DFT results

formula & symmetry & theory & result \\
\hline
NaSH & P2_1/m & DFT-r2SCAN & quadrupole coupling size (H) 0.152 MHz; highest NQR line (H) 0.114 MHz; field gradient Vzz (S) 18.2 ×10²¹ V/m²; field gradient's asymmetry (S) 0.00; quadrupole coupling size (S) 30.6 MHz; highest NQR line (S) 15.3 MHz \\
CsMgP & P4/nmm & r2SCAN+rVV10 & quadrupole coupling size (Mg) 3.94 MHz; highest NQR line (Mg) 1.18 MHz; field gradient Vzz (P) 0.22 ×10²¹ V/m²; field gradient's asymmetry (P) 0.00 \\
arsenopyrite-type RuSbTe & P2_1/c & DFT-r2SCAN & quadrupole coupling size (Sb) 400 MHz; highest NQR line (Sb) 118 MHz; field gradient Vzz (Te) -15.0 ×10²¹ V/m²; field gradient's asymmetry (Te) 0.65 \\
Cs5SbSe4Br2 & Amm2 & r2SCAN+rVV10 & quadrupole coupling size (Br) 22.9 MHz; highest NQR line (Br) 11.5 MHz \\
Pd9InAl2 & P4/mmm & DFT-r2SCAN & quadrupole coupling size (Al) 0.469 MHz; highest NQR line (Al) 0.141 MHz \\
Ba6Sb2AsBr3 & C2/m & r2SCAN+rVV10 & quadrupole coupling size (As) 25.0 MHz; highest NQR line (As) 12.5 MHz \\
BaGeSb & P-6m2 & r2SCAN+rVV10 & quadrupole coupling size (Ge) 58.2 MHz; highest NQR line (Ge) 9.70 MHz; field gradient Vzz (Sb) -23.4 ×10²¹ V/m²; field gradient's asymmetry (Sb) 0.00; quadrupole coupling size (Sb) 307 MHz; highest NQR line (Sb) 92.1 MHz \\
SrEuTcH6 & F-43m & DFT-r2SCAN & quadrupole coupling size (Eu) 154 MHz; highest NQR line (Eu) 46.3 MHz; field gradient Vzz (Tc) 10.3 ×10²¹ V/m²; field gradient's asymmetry (Tc) 0.00; quadrupole coupling size (Tc) 32.0 MHz; highest NQR line (Tc) 5.34 MHz \\
Na2MgHfO4 & P2/m & DFT-r2SCAN & quadrupole coupling size (Hf) 1781 MHz; highest NQR line (Hf) 343 MHz \\
La2SbTe & R-3m & r2SCAN+rVV10 & quadrupole coupling size (Sb) 19.8 MHz; highest NQR line (Sb) 5.95 MHz; field gradient Vzz (Te) -1.67 ×10²¹ V/m²; field gradient's asymmetry (Te) 0.00 \\
Dy4Ni2InGe4 & C2/m & DFT-r2SCAN & quadrupole coupling size (In) 154 MHz; highest NQR line (In) 25.0 MHz \\
CsRb2FeCl5 & I4/mcm & r2SCAN+U+rVV10 & quadrupole coupling size (Rb) 12.9 MHz; highest NQR line (Rb) 6.44 MHz; field gradient Vzz (Fe) 18.1 ×10²¹ V/m²; field gradient's asymmetry (Fe) 0.00 \\